With DFT (PBEsol), we obtain for tetragonal cobalt in I4/mmm, #139 a unit-cell volume of 21.10 Å³ and a number of atoms in the cell of 2.
With MS0, we obtain for cubic cuprous oxide in Pn-3m, #224 a cell volume V of 77.57 Å³ and a number of atoms in the cell of 6.
With r2SCAN meta-GGA, we obtain for BaCaLa in P4/nmm a volume of the unit cell (Z = 2) of 291.5 Å³.
Calculations on triclinic C4H24F12N12Zr2 in P-1, #2 with HSE06 hybrid DFT (remark: doubtful: this method may have relaxed the cell to another structure than the given one) yield a conventional cell volume of 615.3 Å³ and a number of atoms in the cell of 54.
Calculations on monoclinic Al2In3PAs4 in Cm, #8 with PET-OMAD-S (machine-learned potential) yield a conventional cell volume of 507.0 Å³ and a number of formula units Z of 2.
With PET-OMat-S (machine-learned potential), we obtain for NiPtCu in P3m1 a unit cell volume (Z = 1) of 39.00 Å³ and a volume per atom of 13.00 Å³.
Calculations on cubic Sn3Pu in Pm-3m, #221 with MACE-MPA-0 (machine-learned potential) (remark: not the ground state) yield a unit-cell volume (4 atoms) of 102.2 Å³.
Calculations on monoclinic Bi2In5Te in Cm, #8 with r2SCAN+rVV10 yield a unit cell volume of 465.6 Å³ and a number of formula units Z of 2.
Calculations on wurtzite zinc sulfide with r2SCAN meta-GGA yield a cell volume of 77.71 Å³ and a number of atoms in the cell of 4.
Calculations on monoclinic Al3Mn4Si5 in C2, #5 with r2SCAN meta-GGA yield a unit cell volume (Z = 2) of 286.3 Å³.
Calculations on orthorhombic AlCsSe2 in Ama2, #40 with r2SCAN meta-GGA yield a volume of the conventional unit cell of 620.6 Å³ and a number of formula units Z of 4.
Calculations on orthorhombic AlSc5N6 in Cmmm, #65 with HSE06 hybrid DFT yield a conventional cell volume of 261.0 Å³ and a number of atoms in the cell of 24.
Calculations on trigonal Al2Zr4CN in P312, #149 with DFT (PBEsol) yield a volume of the conventional unit cell of 396.7 Å³, a number of formula units Z of 3 and a volume per atom of 16.53 Å³.
With DFT (PBEsol), we obtain for GaAsO4 in I-4 a unit cell volume (12 atoms) of 195.5 Å³.
Calculations on orthorhombic AgZr2 in Cmcm, #63 with r2SCAN meta-GGA yield a cell volume V of 252.1 Å³, a number of formula units Z of 4 and a volume per atom of 21.01 Å³.
With r2SCAN+rVV10, we obtain for orthorhombic ordered ZrSI0.5Br0.5 in Pmm2, #25 a cell volume of 156.1 Å³ and a number of atoms in the cell of 6.
With r2SCAN+U, we obtain for hexagonal neptunium trifluoride in P63/mmc, #194 a volume of the conventional unit cell (8 atoms) of 107.8 Å³.
Calculations on orthorhombic Li2SiSe3 in Cmc21, #36 with r2SCAN meta-GGA yield a volume of the conventional unit cell of 551.5 Å³ and a number of formula units Z of 4.
Calculations on B1 magnesium oxide with r2SCAN meta-GGA yield a volume of the conventional unit cell of 74.32 Å³ and a number of formula units Z of 4.
With r2SCAN+rVV10, we obtain for triclinic KC3O5N4H in P-1, #2 a conventional cell volume (Z = 2) of 330.4 Å³ and a volume per atom of 11.80 Å³.
With r2SCAN meta-GGA, we obtain for Sr3SbBr3 in Pm-3m a cell volume of 265.9 Å³ and a number of atoms in the cell of 7.
Calculations on orthorhombic AlNaK2As2 in Ibam, #72 with DFT (PBE) yield a cell volume V of 670.8 Å³ and a number of atoms in the cell of 24.
With r2SCAN meta-GGA, we obtain for hexagonal Fe8Ta4Y in P6/mmm, #191 a cell volume (13 atoms) of 189.5 Å³ and a volume per atom of 14.58 Å³.
With r2SCAN+rVV10, we obtain for tetragonal cesium copper trichloride in P4/m, #83 a cell volume (Z = 4) of 774.6 Å³ and a volume per atom of 38.73 Å³.
With SevenNet-l3i5 (machine-learned potential), we obtain for hexagonal LuAP in P63/mmc, #194 a unit-cell volume of 114.2 Å³, a number of formula units Z of 2 and a volume per atom of 11.42 Å³.
With r2SCAN meta-GGA, we obtain for rutile tungsten dioxide in P42/mnm, #136 a volume of the conventional unit cell (6 atoms) of 65.98 Å³.
With r2SCAN meta-GGA, we obtain for monoclinic ordered PbZr0.6Ti0.4O3 in Cm, #8 a volume of the unit cell (50 atoms) of 692.5 Å³.
With r2SCAN+U, we obtain for tetragonal In2FeO4 in I41/amd, #141 a unit cell volume (28 atoms) of 363.7 Å³.
Calculations on cubic GaSc3Si in Pm-3m, #221 with PBE+rVV10L yield a cell volume of 121.5 Å³, a number of formula units Z of 1 and a volume per atom of 24.29 Å³.
Calculations on stannite CdCu2SiTe4 in I-42m, #121 with SevenNet-l3i5+D3(BJ) (machine-learned potential) yield a cell volume V of 437.7 Å³, a number of formula units Z of 2 and a volume per atom of 27.36 Å³.
Calculations on tetragonal W2V2Ta in I4/mmm, #139 with r2SCAN meta-GGA yield a unit cell volume of 152.4 Å³ and a number of formula units Z of 2.
With r2SCANh, we obtain for orthorhombic NdAsTe in Pnma, #62 a unit-cell volume (12 atoms) of 328.1 Å³ and a volume per atom of 27.34 Å³.